{"compound": "Li2Cd3Br8", "space_group": "C2/m", "method": "r2SCAN+rVV10", "hole mass 19° off the bc-plane normal [m0]": 0.91, "m* of holes at 19° from the c-axis [m0]": 4.2, "m*_h,b [m0]": 4.9}
{"compound": "francium ytterbium bromide (Fr₂YbBr₄)", "space_group": "I4/mmm, #139", "method": "r2SCAN+rVV10", "m_h (∥ ab) [m0]": 47}
{"compound": "sodium technetium iodide (Na₂TcI₈)", "space_group": "C2/m, #12", "method": "r2SCAN+rVV10", "m*_h,b [m0]": 0.56, "m* of holes at 4° from the c-axis [m0]": 0.78, "hole mass 4° off the bc-plane normal [m0]": 5.8}
{"compound": "potassium scandium aluminum oxide (K₂ScAlO₄)", "space_group": "I-4, #82", "method": "r²SCAN", "m_h (∥ ab) [m0]": 2.9, "hole effective mass along [001] [m0]": 5.8}
{"compound": "Cu2MnSnTe3S", "space_group": "Cm", "method": "r2SCAN+rVV10", "m* of holes at 13° from the c-axis [m0]": 0.30, "hole mass 13° off the bc-plane normal [m0]": 1.8, "m*_h,b [m0]": 2.0}
{"compound": "Sr3AlP3", "space_group": "Pnma", "method": "r2SCAN+rVV10", "m*_h,b [m0]": 0.37, "hole effective mass along [001] [m0]": 2.0, "hole mass along the a-axis [m0]": 3.5}
{"compound": "C14H20N2NaO2P", "space_group": "Cc", "method": "r2SCAN+rVV10", "hole mass along the a-axis [m0]": 4.2, "m*_h,b [m0]": 10}
{"compound": "Ra2OsO5(OH)", "space_group": "Cm", "method": "r²SCAN", "m*_h,b [m0]": 6.0, "hole mass along the a-axis [m0]": 7.6}
{"compound": "sodium samarium copper sulfide (NaSm₂CuS₄)", "space_group": "Cmcm, #63", "method": "r²SCAN", "hole mass along the a-axis [m0]": 0.44, "hole effective mass along [001] [m0]": 1.7, "m*_h,b [m0]": 11}
{"compound": "cesium phosphide (Cs₂P₃)", "space_group": "Fddd, #70", "method": "r2SCAN+rVV10", "hole effective mass along [001] [m0]": 3.6, "m*_h,b [m0]": 4.9, "hole mass along the a-axis [m0]": 5.2}
{"compound": "ScZr3F15", "space_group": "R-3c", "method": "r²SCAN", "m_h (∥ ab) [m0]": 19, "hole effective mass along [001] [m0]": 17}
{"compound": "Y₂GeRuO₈", "space_group": "C2, #5", "method": "r²SCAN", "m* of holes at 7° from the normal to (001) [m0]": 2.5, "m*_h,b [m0]": 12, "m_h* (7° from a) [m0]": 14}